Computed values

- NiGeO3 (R-3), temperature: 300: r²SCAN+U (remark: without scattering by spins) phonon thermal conductivity κ_ph in the direction where it is highest, from the Boltzmann equation with r2SCAN+U at 300 K 18.86 W/m-K, orientation-averaged κ_ph at 300 K with all elements monoisotopic (Boltzmann transport, r2SCAN with a Hubbard U correction) 18.49 W/m-K, κ_L along a at 300 K (BTE, r2SCAN+U) 18.86 W/m-K, b-axis κ_L at 300 K from the phonon BTE with r2SCAN+U 18.86 W/m-K, c-axis lattice thermal conductivity at 300 K from the Boltzmann transport equation with r2SCAN+U 16.45 W/m-K
- KCuO2 (Cmcm), temperature: 300: r²SCAN+U phonon thermal conductivity κ_ph in the direction where it is highest, from the Boltzmann equation with r2SCAN+U at 300 K 13.20 W/m-K, orientation-averaged κ_ph at 300 K with all elements monoisotopic (Boltzmann transport, r2SCAN with a Hubbard U correction) 6.28 W/m-K, four-phonon contribution to the total scattering rate of heat-carrying phonons at 300 K (BTE, r2SCAN+U) 15.2 %, MFP above which phonons contribute half of κ_L at 300 K from the Boltzmann transport equation with r²SCAN+U 8.2 nm, κ_L along a at 300 K (BTE, r2SCAN+U) 2.04 W/m-K, b-axis κ_L at 300 K from the phonon BTE with r2SCAN+U 3.35 W/m-K
- Mo3Zn2O8 (P6_3mc), temperature: 300: r²SCAN+U phonon thermal conductivity κ_ph in the direction where it is highest, from the Boltzmann equation with r2SCAN+U at 300 K 11.34 W/m-K, orientation-averaged κ_ph at 300 K with all elements monoisotopic (Boltzmann transport, r2SCAN with a Hubbard U correction) 10.16 W/m-K, four-phonon contribution to the total scattering rate of heat-carrying phonons at 300 K (BTE, r2SCAN+U) 5.0 %, MFP above which phonons contribute half of κ_L at 300 K from the Boltzmann transport equation with r²SCAN+U 72.0 nm, κ_L along a at 300 K (BTE, r2SCAN+U) 11.34 W/m-K, b-axis κ_L at 300 K from the phonon BTE with r2SCAN+U 11.34 W/m-K
- ZnNiO2 (P4/mmm), temperature: 300: r²SCAN+U (remark: without scattering by spins) phonon thermal conductivity κ_ph in the direction where it is highest, from the Boltzmann equation with r2SCAN+U at 300 K 20.41 W/m-K, orientation-averaged κ_ph at 300 K with all elements monoisotopic (Boltzmann transport, r2SCAN with a Hubbard U correction) 20.16 W/m-K, κ_L along a at 300 K (BTE, r2SCAN+U) 20.41 W/m-K, b-axis κ_L at 300 K from the phonon BTE with r2SCAN+U 20.41 W/m-K, c-axis lattice thermal conductivity at 300 K from the Boltzmann transport equation with r2SCAN+U 18.56 W/m-K